Simulation summary

compound  symmetry  functional  E_exf (unrelaxed layer) [meV/Å^2]  stacking period per layer in the parent crystal [angstrom]  shortest interlayer contact [angstrom]
C12H9EuN2O8  Cc  r2SCAN+rVV10  45.6  8.80  1.74
C28H28Br2Cd2N4O10  P-1, no. 2  r2SCAN+rVV10  22.9  6.55  1.72